| compound | space group | case | method | remark | result | experiment |
|---|---|---|---|---|---|---|
| Sc5N4 | R-3m | - | r2SCAN | - | reflectivity (450 nm) 17 %; reflectivity (550 nm) 13 %; reflectivity (633 nm) 31 %; reflectivity (650 nm) 38 % | - |
| trigonal Ga2Co2Ge | No. 164 | - | G0W0@r2SCAN | - | hot-electron lifetime at 2 eV (G0W0) 7.2 fs; inelastic mean free path (IMFP) of 2 eV electrons from G₀W₀ 4.3 nm; inelastic mean free path (IMFP) of 5 eV electrons from G₀W₀ 2.3 nm; inelastic lifetime τ of 2 eV holes in the G0W0 approximation 2.3 fs; hole IMFP at 2 eV (G0W0) 0.4 nm | - |
| zincblende InP | - | interstitial vanadium diffusion, +3 charge state, unpaired electrons: 2 | CCSD(T) embedded in RPA+ | The program warned of excitonic_instability at the lowest form or on the highest hop, so an electronic state may not be the lowest | migration energy Em for 3D transport 1.33 eV | - |
| zincblende BAs | - | interstitial vanadium diffusion, +1 charge state, unpaired electrons: 2 | r2SCAN | - | migration barrier for 3D percolation 2.56 eV | - |
| tetragonal BiLa | No. 123 | - | WC | doubtful | average DOS within approximately ±0.2 eV of the Fermi level 0.488 states/eV per atom; average electron speed at the Fermi level 3.590 10⁵ m/s | - |
| Dy(IO3)3 | P21/c | interstitial O | r2SCAN with HSE06 band edges | 4f levels left out | E_CBM - E(3+/2+) 4.74 eV; E(2+/1+) - E_VBM 1.16 eV; E_CBM - E(2+/1+) 3.74 eV; E(1+/0) - E_VBM 1.37 eV; E_CBM - E(1+/0) 3.53 eV | - |
| monoclinic TlLi3Na2Br6 | No. 12 | - | r2SCAN+rVV10 | - | conduction-band density-of-states effective mass 1.4 m_0; NC (300 K) 3.9e+19 cm⁻³; energy distance from the lowest conduction band to the next 1.25 eV; effective mass (holes) 0.94 m_0; effective hole mass for density of states calculations 1.8 m_0; effective density of states in the valence band at 300 K 6.3e+19 cm⁻³ | - |
| tetragonal ULi3S4 | No. 139 | - | r2SCAN shifted to the HSE06 gap | - | calculated offset of the absorption onset above the band gap 0.38 eV; energy at which direct absorption first reaches 10 per micrometre 2.89 eV; direct absorption coefficient at 589 nm 0.00 per μm; theoretical maximum power conversion efficiency of a 0.5 μm thick solar cell from direct absorption 10.7 % | - |
| SrHfO3(001) (orthorhombic perovskite type)–Pt(111) interface | - | - | r2SCAN+rVV10 with HSE06 band edges | - | Schottky barrier Φn 3.00 eV | - |
| tetragonal ZnTl2SiTe4 | No. 121 | - | r2SCAN+rVV10 | - | density 6.95 g cm⁻³; formation energy with respect to competing phases -12 meV per atom; atomization energy per atom 3.00 eV/atom | - |
| rhombohedral Ga7P3Bi2Sb2 | No. 160 | - | r2SCAN | - | atomic volume 25.8 Å³ per atom | - |
| YMnO3 | P63cm | - | RPBE | - | net magnetic moment μ 0.27 Bohr magnetons per atom | YMnO3 (hexagonal, P63cm): saturation moment per atom = 0.04 μB (in a saturating field, average per Mn over oxygen-deficient strained film on Al2O3 with coexisting ferromagnetic and antiferromagnetic regions, SQUID magnetometry) |
| monoclinic CuMnSe2O8 | No. 12 | - | r2SCAN+U | - | copper electric field gradient (Vzz) -17.8 ×10²¹ V/m²; Cu quadrupolar asymmetry parameter ηQ 0.02; unsigned quadrupole coupling constant (QCC) of Cu 94.7 MHz; position of the highest-frequency peak in the copper NQR spectrum 47.4 MHz; manganese electric field gradient (Vzz) -5.10 ×10²¹ V/m²; Mn quadrupolar asymmetry parameter ηQ 0.83 | - |
| hexagonal Cu9Sc2La | No. 194 | - | r2SCAN | - | wavelength of the reflectance dip 450 nm; reflectivity at the bottom of the spectral dip 43 % | - |
| monoclinic InAu4 | No. 12 | - | r2SCAN | - | C_abs/V of a small sphere in water (400–700 nm) 23 μm²/μm³; C_abs/V of a small sphere in water (700–1350 nm) 2.2 μm²/μm³ | - |
| triclinic NiV3P6O24 | No. 1 | - | r2SCAN+U | - | formation energy relative to the convex hull 60 meV per atom; density 3.09 g cm⁻³ | - |